Computed values

compound & space group & method & bandwidth of hyperbolic dispersion [eV] & average imaginary part of the interband relative permittivity (800–2500 nm) \\
\hline
BaRh6B4 & P6/mmm & DFT-r2SCAN & 0.00 & 19 \\
Mg$_{2}$AgGe$_{2}$ & P4/mbm & DFT-r2SCAN & 0.00 & 16 \\
BaPd$_{4}$As$_{3}$ & P4/mmm & DFT-r2SCAN & 0.00 & 30 \\
ScAu5Zn4 & P4/mmm & DFT-r2SCAN & 0.00 & 40 \\
Sr$_{2}$RhAg & P4/mmm & DFT-r2SCAN & 0.00 & 32 \\
Au$_{6}$GaSi & P$\bar{1}$ & DFT-r2SCAN & 0.00 & 60 \\
Ba$_{2}$Au$_{4}$Ga$_{3}$Ge & P$\bar{4}$m2 & DFT-r2SCAN & 0.00 & 40 \\
YPdIn2 & Cmcm & DFT-r2SCAN & 0.00 & 30 \\